First-principles data

N2 Ti3 (P-3m1, no. 164) by DFT-r2SCAN → unit cell volume (Z = 1) 56.30 Å³
CsCl-type TiCo by DFT (LDA) (remark: doubtful) → cell volume V (2 atoms) 24.48 Å³
Bi1 F6 Tl1 (Pmn2_1, no. 31) by DFT-r2SCAN → volume of the conventional unit cell (16 atoms) 210.6 Å³
Zr2GeO6 (Pbcn) by DFT-r2SCAN → volume of the conventional unit cell 385.9 Å³, number of atoms in the cell 36
hcp Ar (P63/mmc) by rVV10 → unit-cell volume 68.25 Å³, number of atoms in the cell 2
Al4 Co1 Pt3 (R3, no. 146) by DFT-PBEsol → volume of the conventional unit cell (hexagonal axes, 24 atoms) 332.2 Å³
Pa2 S5 (C2/c, no. 15) by DFT-r2SCAN → unit cell volume (28 atoms) 616.6 Å³, volume per atom 22.02 Å³
MgAl2SnO6 (P-3m1) by PBE+D3(BJ) → volume of the unit cell (Z = 1) 112.7 Å³, volume per atom 11.27 Å³
Al1 Co6 Fe5 (Immm, no. 71) by DFT-r2SCAN → conventional cell volume 274.1 Å³, number of atoms in the cell 24
Fe3 Pd3 Pt2 (Cmmm, no. 65) by DFT-r2SCAN → volume of the conventional unit cell (Z = 2) 226.7 Å³, volume per atom 14.17 Å³
H2 K1 O3 P1 S1 (Cm, no. 8) by DFT (LDA) → cell volume V 211.4 Å³, number of atoms in the cell 16
orthorhombic LaFeO3 (Pnma) by optB88-vdW → volume of the conventional unit cell (20 atoms) 232.2 Å³
C1 Ge3 Si2 (Imm2, no. 44) by DFT (LDA) → volume of the unit cell 206.0 Å³, number of formula units Z 2
Co4 Hf1 Si4 Zr1 (Cmmm, no. 65) by DFT-PBE → cell volume (20 atoms) 268.9 Å³
Hf2PdS6 (P-1) by HSE06+D3 → unit cell volume (9 atoms) 189.2 Å³, volume per atom 21.02 Å³
Na7O2Cl3 (I4/mmm) by DFT-r2SCAN → unit-cell volume (24 atoms) 476.6 Å³
Sc2TiCu (P4/mmm) by PET-MAD-S 1.6 (machine-learned potential) → conventional cell volume (Z = 1) 75.70 Å³
Bi1 Sb1 Se1 Te2 (Cm, no. 8) by PET-OMAD-S (machine-learned potential) → volume of the unit cell 616.5 Å³, number of atoms in the cell 20
As5 Si7 V6 (Cmm2, no. 35) by DFT-r2SCAN → unit cell volume (36 atoms) 508.0 Å³
Cu1 P2 Te2 Tl3 (P-4m2, no. 115) by PET-MAD-S 1.6 (machine-learned potential) → cell volume (Z = 1) 236.4 Å³
Al2 Cs4 O6 (C2/m, no. 12) by r2SCAN0 → unit cell volume (Z = 4) 1009 Å³
Zr2FeAg (P4/mmm) by DFT-r2SCAN → unit-cell volume 73.80 Å³, number of formula units Z 1
Mn1 O3 Y1 (P6_3cm, no. 185) by LAK → cell volume V 381.9 Å³, number of formula units Z 6
ordered Sn0.5Si0.5As (P2/m, no. 10) by DFT-r2SCAN → unit cell volume (24 atoms) 907.4 Å³
Co2 Fe1 Pd1 (P3m1, no. 156) by DFT (LDA) → volume of the conventional unit cell (4 atoms) 46.07 Å³
F4 O1 Rb2 Tc1 (Immm, no. 71) by DFT-r2SCAN → cell volume V 627.2 Å³, number of atoms in the cell 32
LiHg3 (P63/mmc) by DFT-r2SCAN → volume of the unit cell 171.9 Å³, number of atoms in the cell 8, volume per atom 21.49 Å³
face-centered cubic Ti by rSCAN → unit cell volume 68.57 Å³, number of atoms in the cell 4
Rb2PtCl5 (P4/mmm) by r2SCAN+rVV10 → cell volume V 235.6 Å³, number of formula units Z 1, volume per atom 29.45 Å³
Dy2Pd2Si3 (Cmcm) by DFT-r2SCAN → unit cell volume 501.8 Å³, number of formula units Z 4, volume per atom 17.92 Å³
C2 La1 Ru2 (I4/mmm, no. 139) by DFT-r2SCAN → conventional cell volume 146.7 Å³, number of atoms in the cell 10
Hg3 S3 Te1 Zn1 (R3m, no. 160) by HISS → volume of the unit cell (hexagonal axes) 623.2 Å³, number of formula units Z 3